{"compound": "trigonal Ga2B4As3Bi3", "space_group": "P3m1, trigonal", "method": "DFT-PBEsol", "volume of the conventional unit cell (Z = 1) [Å³]": 239.4}
{"compound": "Ta3WC4", "space_group": "C2/m", "method": "PET-OMAD-S (machine-learned potential)", "unit cell volume [Å³]": 172.3, "number of atoms in the cell": 16}
{"compound": "tetragonal HfSnTe4", "space_group": "I-4, tetragonal", "method": "PET-OMAD-S (machine-learned potential)", "cell volume V (12 atoms) [Å³]": 429.0, "volume per atom [Å³]": 35.75}
{"compound": "rhombohedral Fe2Be13B", "space_group": "R-3m, rhombohedral", "method": "DFT-r2SCAN", "unit-cell volume (hexagonal axes) [Å³]": 761.3, "number of formula units Z": 6}
{"compound": "rhombohedral LiCu3O2", "space_group": "R-3m, rhombohedral", "method": "SevenNet-l3i5 (machine-learned potential)", "volume of the conventional unit cell (hexagonal axes, 18 atoms) [Å³]": 234.8}
{"compound": "orthorhombic Sr3Ga4", "space_group": "Immm, orthorhombic", "method": "PET-OMAD-S (machine-learned potential)", "volume of the conventional unit cell (14 atoms) [Å³]": 391.2, "volume per atom [Å³]": 27.94}
{"compound": "tetragonal Ti4CN2", "space_group": "I4/mmm, tetragonal", "method": "DFT-r2SCAN", "unit-cell volume [Å³]": 154.6, "number of atoms in the cell": 14}
{"compound": "Sn3PtSe4S4", "space_group": "C2/m", "method": "PET-OMat-S (machine-learned potential)", "unit cell volume (Z = 2) [Å³]": 609.7}
{"compound": "1T-TaS2", "space_group": "P-3m1, trigonal", "method": "DFT-r2SCAN", "unit cell volume (Z = 1) [Å³]": 61.29}
{"compound": "BaBrI", "space_group": "P4/nmm", "method": "DFT-r2SCAN", "volume of the unit cell [Å³]": 234.1, "number of formula units Z": 2}
{"compound": "cubic ordered Si0.5Ge0.125Sn0.375", "space_group": "P-43m, cubic", "method": "TM", "conventional cell volume (8 atoms) [Å³]": 201.4}
{"compound": "rhombohedral Zr2Pt2GeSn", "space_group": "R3m, rhombohedral", "method": "DFT-PBEsol", "unit cell volume (hexagonal axes) [Å³]": 364.3, "number of formula units Z": 3}
{"compound": "monoclinic NbTaAl6", "space_group": "C2/m, monoclinic", "method": "PET-OMat-S (machine-learned potential)", "unit cell volume [Å³]": 256.2, "number of formula units Z": 2}
{"compound": "monoclinic NiCr2S4", "space_group": "C2/m, monoclinic", "method": "r2SCAN+rVV10", "volume of the conventional unit cell (14 atoms) [Å³]": 222.2}
{"compound": "trigonal BaSrZn2In2", "space_group": "P-3m1, trigonal", "method": "DFT-HSE06", "volume of the conventional unit cell [Å³]": 176.6, "number of atoms in the cell": 6, "volume per atom [Å³]": 29.44}
{"compound": "trigonal CoNbTe2", "space_group": "P3m1, trigonal", "method": "r2SCAN+rVV10", "unit cell volume (Z = 1) [Å³]": 94.80}